At the r²SCAN level, tetragonal La2CoIr4P3 (P-4m2, tetragonal) shows a mean atoms-in-molecules (AIM) charge on La of 1.60 e, a mean atoms-in-molecules (AIM) charge on Co of 0.36 e, a mean atoms-in-molecules (AIM) charge on Ir of -0.68 e and a mean atoms-in-molecules (AIM) charge on P of -0.28 e.

At the r²SCAN level, monoclinic LiMnIrO6 (C2, monoclinic) shows a Mn-site μ_spin magnitude (incl. SOC) of 2.32 μ_B and an Ir-site μ_spin magnitude (incl. SOC) of 0.57 μ_B.

At the r²SCAN+SOC level, tetragonal CuZn2MnSe4 (I-42m, tetragonal) shows a magnetic anisotropy energy (MAE) of -0.19 meV per magnetic atom and a total spin magnetisation (μ₀M_spin) of 0.26 T.

According to r²SCAN, tetragonal ZrCoGe (P4/nmm, tetragonal) has a CIE L* of 73, a CIELAB a* (+ red, − green) of 4, a CIELAB yellow-blue coordinate b* of 3 and a C*ab of 5.

According to r²SCAN+rVV10, Cu3NbS4(110) (P-43m) on a MgF2(100) (P4_2/mnm) substrate has a shortest nearest-neighbour distance across the interface of 2.00 Å.

According to r²SCAN, tetragonal Pd9Au2Bi (P4/mmm, tetragonal) has a Vzz(Bi) of -6.22 ×10²¹ V/m², an EFG asymmetry (Bi) of 0.00, a Bi quadrupolar coupling constant CQ (absolute value) of 63.4 MHz and a maximum bismuth nuclear quadrupole resonance (NQR) frequency of 10.6 MHz.

According to r²SCAN+rVV10, orthorhombic Ba2AlNpTe5 (Cmc2_1, orthorhombic) has a Vzz(Al) of -1.37 ×10²¹ V/m², an EFG asymmetry (Al) of 0.32, an Al quadrupolar coupling constant CQ (absolute value) of 4.85 MHz and a maximum aluminum nuclear quadrupole resonance (NQR) frequency of 1.43 MHz.

At the r²SCAN+rVV10 level, P3121 Se(10-10) on R3m BaTiO3(11-20) shows a W_sep of 0.37 J/m2, a shortest nearest-neighbour distance across the interface of 2.67 Å and an interface dipole of 0.10 eV.

According to HSE06+SOC, mobile holes (h⁺) in orthorhombic Ba3Al2P4 (Pnma, orthorhombic) has a S (900 K, doping 1e+18 cm⁻³) of 716 μV/K, a S (900 K, doping 1e+19 cm⁻³) of 517 μV/K, a S (900 K, doping 1e+20 cm⁻³) of 320 μV/K and a S (900 K, doping 1e+21 cm⁻³) of 129 μV/K.

According to r²SCAN, trigonal Zr4NbHgCdTlB8 (P31m, trigonal) has a theoretical density of 8.15 g/cm3, an E_hull (compound itself excluded from the hull) of 63 meV/atom, an energy of cohesion of 5.91 eV/atom and a DOS at the Fermi level of 0.19 per eV per atom.

At the r²SCAN+rVV10 level, Fm-3m Na2O(110) on Fd-3m La2Zr2O7(110) shows a W_sep of 1.24 J/m2, a shortest nearest-neighbour distance across the interface of 2.09 Å and an interface dipole of -0.72 eV.

According to OFR2, Ge2PtS2Te (P3m1) has an atomic volume of 19.5 Å³/atom.